| formula | space group | method | result |
|---|---|---|---|
| ZrSe2 | P42/nmc | DFT (LDA) | volume of the conventional unit cell 136.8 Å³; number of formula units Z 2; volume per atom 22.80 Å³ |
| LiCd2GaSeS3 | Cm, No. 8 | DFT (PBEsol) | volume of the conventional unit cell 370.2 Å³; number of formula units Z 2 |
| TiVO4 | I41md | SevenNet-0 (machine-learned potential) | volume of the conventional unit cell 253.5 Å³; number of formula units Z 4 |
| Li2AtBr | P3m1 | r2SCAN+rVV10 | volume of the conventional unit cell (Z = 1) 119.0 Å³; volume per atom 29.74 Å³ |
| CdAuP | P63/mmc, No. 194 | DFT (r2SCAN) | volume of the conventional unit cell (6 atoms) 119.2 Å³ |
| K2CaSnGeS4 | Cm, No. 8 | DFT (PBEsol) | volume of the conventional unit cell 460.1 Å³; number of formula units Z 2 |
| GaAl2Sb3 | I-4m2, No. 119 | DFT (LDA) | volume of the conventional unit cell (Z = 2) 338.3 Å³ |
| Ir3RhCo4 | R3m, No. 160 | DFT (r2SCAN) | volume of the conventional unit cell (hexagonal axes) 306.7 Å³; number of atoms in the cell 24 |
| Cu3GaO3 | P1, No. 1 | DFT (r2SCAN) | volume of the conventional unit cell (70 atoms) 765.1 Å³ |
| Li12Zn3Al3Sn2 | R3m, No. 160 | DFT (r2SCAN) | volume of the conventional unit cell (hexagonal axes, 60 atoms) 954.6 Å³ |
| Ta3Mn2Ag | P4/mmm, No. 123 | hybrid DFT (HSE06) | volume of the conventional unit cell (6 atoms) 92.33 Å³ |
| KNbF6 | Fm-3m | DFT (r2SCAN) | volume of the conventional unit cell (32 atoms) 753.6 Å³; volume per atom 23.55 Å³ |
| Sc4Ir2Mg | R-3m, No. 166 | DFT (PBEsol) | volume of the conventional unit cell (hexagonal axes, Z = 3) 404.7 Å³ |
| MgRhCuAg | F-43m | DFT (r2SCAN) | volume of the conventional unit cell 232.2 Å³; number of atoms in the cell 16 |
| gamma-ZrH | - | DFT (PBEsol) | volume of the conventional unit cell (Z = 2) 50.77 Å³ |
| Ba2ZnReO6 | Fm-3m, No. 225 | DFT (PBEsol) | volume of the conventional unit cell 526.1 Å³; number of atoms in the cell 40 |
| W2GeC | P63/mmc, No. 194 | DFT (PBEsol) | volume of the conventional unit cell (Z = 2) 105.1 Å³ |
| Cd3ZnS3Se | Amm2, No. 38 | DFT (PBEsol) | volume of the conventional unit cell 386.6 Å³; number of formula units Z 2 |
| HfZr4Cu | P4/mmm, No. 123 | SevenNet-0 (machine-learned potential) | volume of the conventional unit cell 127.9 Å³; number of formula units Z 1 |
| ZnSiN2 | R3m, No. 160 | PET-OMAD-S (machine-learned potential) | volume of the conventional unit cell (hexagonal axes, 12 atoms) 125.6 Å³ |
| Ni3VO4(AsO4) | C2/m | r2SCAN+U | volume of the conventional unit cell (52 atoms) 551.2 Å³; volume per atom 10.60 Å³ |
| LaNi5Ge3 | Cmcm, No. 63 | DFT (PBEsol) | volume of the conventional unit cell 526.0 Å³; number of atoms in the cell 36 |
| BeMg6Te7 | R3 | hybrid DFT (HSE06) | volume of the conventional unit cell (hexagonal axes) 1335 Å³; number of atoms in the cell 42; volume per atom 31.79 Å³ |
| MgAg2GeTe4 | I-42m, No. 121 | DFT (PBEsol) | volume of the conventional unit cell (16 atoms) 497.9 Å³; volume per atom 31.12 Å³ |